Formula  Symmetry  Theory  Density [g/cm³]  Energy above competing phases [meV/atom]
GeBr2Cl  C2/m  r²SCAN+D4  3.27  4
Cs4Ni3F10  Cmce, No. 64  r²SCAN+U  4.89  -4